First-principles data

PET-OMat-S (machine-learned potential) predicts that RuPtNi2 in P4/mmm, #123 has a unit-cell volume (4 atoms) of 51.10 Å³. r2SCAN gives Sc2Ni2Pb in Cmmm, #65 a unit-cell volume of 179.3 Å³ and a number of formula units Z of 2. PBEsol+D3(BJ) predicts that silicon tetraiodide (SiI4) in I-42m, #121 has a unit-cell volume of 371.4 Å³, a number of atoms in the cell of 10 and a volume per atom of 37.14 Å³. PBEsol gives sodium tantalate (NaTaO3) in R3c, #161 a unit-cell volume (hexagonal axes) of 355.6 Å³ and a number of atoms in the cell of 30. r2SCAN predicts that LaAg2Zn in Cmcm has a unit-cell volume (16 atoms) of 359.2 Å³ and a volume per atom of 22.45 Å³. LDA gives hafnium indium carbide (Hf2InC) in R3m, #160 a unit-cell volume (hexagonal axes) of 201.8 Å³ and a number of formula units Z of 3. r2SCAN predicts that Sr2Ag2Ge in C2/c has a unit-cell volume (20 atoms) of 515.8 Å³ and a volume per atom of 25.79 Å³. r²SCAN+rVV10 gives Sr2TeF2 in I4/mmm a unit-cell volume of 224.4 Å³ and a number of atoms in the cell of 10. r2SCAN predicts that Ba2CuPO in P63/mmc has a unit-cell volume of 224.5 Å³, a number of atoms in the cell of 10 and a volume per atom of 22.45 Å³. PBEsol predicts that AgNbO3 in P4mm has a unit-cell volume of 61.88 Å³, a number of formula units Z of 1 and a volume per atom of 12.38 Å³. r²SCAN+U+rVV10 gives K3Fe2Cl9 in C2, #5 a unit-cell volume of 683.5 Å³, a number of formula units Z of 2 and a volume per atom of 24.41 Å³. r2SCAN predicts that Al5NP3As in Imm2 has a unit-cell volume (Z = 2) of 367.9 Å³. MS0 predicts that B4P2BiSb in P-4m2, #115 has a unit-cell volume (8 atoms) of 120.1 Å³. PBE gives zinc-blende boron phosphide in F-43m, #216 a unit-cell volume of 94.15 Å³ and a number of atoms in the cell of 8. r²SCAN+D3(BJ)-ATM predicts that ScAg2GaS4 in I-4, #82 has a unit-cell volume of 361.2 Å³ and a number of atoms in the cell of 16. PBE gives Gd4Pt5 in P-62m, #189 a unit-cell volume (9 atoms) of 196.1 Å³. PBEsol gives Heusler LuCu2In in Fm-3m a unit-cell volume of 268.9 Å³, a number of formula units Z of 4 and a volume per atom of 16.81 Å³. PBEsol predicts that rhodium monoarsenide (RhAs) in Pnma, #62 has a unit-cell volume (8 atoms) of 122.4 Å³. GFN1-xTB (tight binding) predicts that WTiSSe3 in P3m1, #156 has a unit-cell volume (Z = 1) of 109.1 Å³ and a volume per atom of 18.18 Å³. TPSS predicts that MgZnCu2N in P4/mmm, #123 has a unit-cell volume (Z = 1) of 67.94 Å³. HSE06 predicts that HfMoN2 in Pnma, #62 has a unit-cell volume (Z = 4) of 171.4 Å³. r²SCAN+rVV10 predicts that Ta2Nb2S7Se in P3m1, #156 has a unit-cell volume of 238.0 Å³ and a number of formula units Z of 1. r2SCAN gives Na4MnCr3Se8 in R-3m, #166 a unit-cell volume (hexagonal axes, Z = 3) of 1003 Å³ and a volume per atom of 20.89 Å³. PBEsol gives NbSnC2 in P-4m2, #115 a unit-cell volume of 60.52 Å³ and a number of atoms in the cell of 4.